{"formula": "Ga₂ZnBa₂", "sg": "C2/m", "xc": "DFT-r2SCAN", "unscreened plasma energy of the conduction electrons [eV]": 2.32, "minimum unscreened plasma energy over polarizations [eV]": 2.19, "lowest bulk plasmon energy [eV]": 10.03, "total solar absorptance of an opaque surface [%]": 48, "fraction of daylight transmitted by a 10-nm-thick film [%]": 26, "width of the photon-energy range with hyperbolic dispersion [eV]": 0.00}
{"formula": "Pd₆LaAs₄", "sg": "P6̄m2", "xc": "DFT-r2SCAN", "unscreened plasma energy of the conduction electrons [eV]": 3.38, "minimum unscreened plasma energy over polarizations [eV]": 2.90, "lowest bulk plasmon energy [eV]": 14.68, "plasmonic quality factor −ε_1/ε_2 at 633 nm": 0.16, "total solar absorptance of an opaque surface [%]": 43, "fraction of daylight transmitted by a 10-nm-thick film [%]": 38}